Computed values

Si2Te3 (space group P-31m) by the Boltzmann equation for a metal (r2SCAN, scaled by Ziman's formula, with PBEsol's spin-orbit correction) -> Ziman resistivity ρ_e-ph at T = 77 K (r²SCAN plus SOC correction, if any) 30.88 uOhm cm